Simulation summary

At the PBEsol level, Na₂PtTe₂ (Cmc2₁) shows a min. optical phonon freq. at Γ (imag. as negative) of 16.40 1/cm.